Formula, Symmetry, Method, Minimum arsenic–oxygen bond distance d_min [Å], Minimum tin–oxygen bond distance d_min [Å], Minimum tin–fluorine bond distance d_min [Å]
Sn(AsO4)F, Pnma, DFT (r2SCAN), 1.68, 2.00, 2.06